{"compound": "indium aluminum fluoride (InAlF4)", "space_group": "C2/m", "method": "r²SCAN+rVV10", "n(In 5s) per atom summed over filled states": 1.6, "centroid of the occupied In 5s PDOS (E_VBM = 0) [eV]": -2.61, "n(In 5p) per atom summed over filled states": 0.6, "centroid of the occupied In 5p PDOS (E_VBM = 0) [eV]": -4.26, "n(Al 3p) per atom summed over filled states": 0.5, "centroid of the occupied Al 3p PDOS (E_VBM = 0) [eV]": -7.67}
{"compound": "indium chromium fluoride (InCrF3)", "space_group": "C2/m", "method": "r²SCAN+U+rVV10", "n(In 5s) per atom summed over filled states": 1.4, "centroid of the occupied In 5s PDOS (E_VBM = 0) [eV]": -3.22, "n(In 5p) per atom summed over filled states": 0.9, "centroid of the occupied In 5p PDOS (E_VBM = 0) [eV]": -4.06, "n(Cr 3d) per atom summed over filled states": 4.3, "centroid of the occupied Cr 3d PDOS (E_VBM = 0) [eV]": -1.67}
{"compound": "NaBiPd2F8", "space_group": "I422", "method": "DFT-r2SCAN", "n(Bi 6s) per atom summed over filled states": 1.9, "centroid of the occupied Bi 6s PDOS (E_VBM = 0) [eV]": -8.84, "n(Bi 6p) per atom summed over filled states": 0.9, "centroid of the occupied Bi 6p PDOS (E_VBM = 0) [eV]": -5.88, "n(Pd 4d) per atom summed over filled states": 8.4, "centroid of the occupied Pd 4d PDOS (E_VBM = 0) [eV]": -1.33}
{"compound": "Y3Pt2Ga7", "space_group": "Cmmm", "method": "DFT-r2SCAN", "n(Ga 4p) per atom summed over filled states": 2.2, "E_F-referenced center of mass of the occupied Ga 4p partial DOS [eV]": -3.22}
{"compound": "Mg-Zr-Ir-Pt compound MgZrIrPt", "space_group": "I-4m2", "method": "DFT-r2SCAN", "n(Zr 4d) per atom summed over filled states": 3.1, "E_F-referenced center of mass of the occupied Zr 4d partial DOS [eV]": -3.35, "n(Ir 5d) per atom summed over filled states": 8.2, "E_F-referenced center of mass of the occupied Ir 5d partial DOS [eV]": -2.95, "n(Pt 5d) per atom summed over filled states": 9.0, "E_F-referenced center of mass of the occupied Pt 5d partial DOS [eV]": -4.11}
{"compound": "Sr2RuZn6", "space_group": "P-3m1", "method": "DFT-r2SCAN", "n(Ru 4d) per atom summed over filled states": 8.1, "E_F-referenced center of mass of the occupied Ru 4d partial DOS [eV]": -1.51, "n(Zn 3d) per atom summed over filled states": 10, "E_F-referenced center of mass of the occupied Zn 3d partial DOS [eV]": -7.31}
{"compound": "thallium copper neptunium sulfide (TlCuNpS3)", "space_group": "Cmcm", "method": "DFT-r2SCAN", "n(Tl 6s) per atom summed over filled states": 1.9, "centroid of the occupied Tl 6s PDOS (E_VBM = 0) [eV]": -4.39, "n(Tl 6p) per atom summed over filled states": 0.8, "n(Cu 3d) per atom summed over filled states": 9.7, "centroid of the occupied Cu 3d PDOS (E_VBM = 0) [eV]": -2.00, "n(Np 6d) per atom summed over filled states": 2.4}
{"compound": "LiNbO12Te3", "space_group": "P2", "method": "DFT-r2SCAN", "n(O 2p) per atom summed over filled states": 4.9, "centroid of the occupied O 2p PDOS (E_VBM = 0) [eV]": -2.32}